Simulation summary

compound, space group, method, result
FeNiSi2, P21, PBE, unit-cell volume 88.91 Å³; number of formula units Z 2
Sm4V3B6, R-3m, PBE, "unit cell volume (hexagonal axes, 39 atoms) 577.2 Å³"
YLaN2, "P4/mmm, no. 123", WC, volume of the unit cell (4 atoms) 65.17 Å³
CaDySi2, Pmmn, r2SCAN, conventional cell volume (8 atoms) 179.6 Å³; volume per atom 22.45 Å³